* Ag6SeF5 (C2/m): r²SCAN nearest neighbours (Ag–F) 2.27 Å, nearest neighbours (Ag–Se) 2.56 Å
* BiW2S4Cl3 (P312): r²SCAN density 5.45 g/cm³, energy above competing phases 31 meV/atom, cohesive energy 4.37 eV/atom
* cubic YPt3 (100)/cubic CoAl2O4 (100) stack: r²SCAN+rVV10 (remark: this method failed a lab check: work of separation) work of separation 2.51 J/m²
* Na3CuSe2 (R-3c): r²SCAN+rVV10 electron density of states mass 0.36 m_e, effective density of conduction states at 300 K 5.3e+18 per cm³, distance to the next conduction band 0.80 eV, hole mass 1.7 m_e, hole density of states mass 4.1 m_e, effective density of valence states at 300 K 2.1e+20 per cm³
* Sc2Pt2Sn (C2/c): r²SCAN interband ε2 (0.5 eV) 54, interband ε2 (0.75 eV) 47, interband ε2 (1 eV) 39, interband ε2 (1.25 eV) 27, interband ε2 (1.5 eV) 20, interband ε2 (2 eV) 18
* Y2Ti3O9 (Pnma): r²SCAN shear modulus 70 GPa, Young's modulus 181 GPa
* Pb3SSeTe (P3m1): HLE17 calculated band gap 1.18 eV
* (110)-oriented La3SnN surface (Pm-3m): r²SCAN work function 2.26 eV